| formula | symmetry | functional | remark | net magnetic moment [μB/formula unit] |
|---|---|---|---|---|
| PbCu2(SeO3)3 | P-1 | r2SCAN+U | - | 0.00 |
| Li3TiS3Br | Amm2 | r2SCAN+rVV10 | - | 0.00 |
| Mo4Rh8Co3Ir | Cm | vdW-DF-cx | another spin order may be lower | 1.76 |
| ZrGeTe<sub>4</sub> | Cmc2<sub>1</sub>, No. 36 | HSE06+D3 | - | 0.00 |
| CeP5O14 | Pmna | r2SCAN+U | - | 1.0 |
| Cs<sub>2</sub>PdF<sub>4</sub> | C2/m, No. 12 | r2SCAN+rVV10 | - | 0.00 |
| LaPrZn<sub>6</sub>Si<sub>4</sub> | P6/mmm, No. 191 | PBEsol | another spin order may be lower | 2.25 |
| Ca<sub>2</sub>PbCl<sub>6</sub> | R-3m, No. 166 | r2SCAN+rVV10 | - | 0.00 |
| Sr<sub>4</sub>PtI<sub>4</sub> | C2/m, No. 12 | r2SCAN+rVV10 | - | 0.00 |
| NpP | Pm-3m | PBEsol | another spin order may be lower | 3.78 |
| K<sub>2</sub>Mn(SO<sub>4</sub>)F<sub>3</sub> | P2<sub>1</sub>/c, No. 14 | r2SCAN+U | - | 0.00 |
| Mg3Be4Te7 | P21 | r2SCAN | - | 0.00 |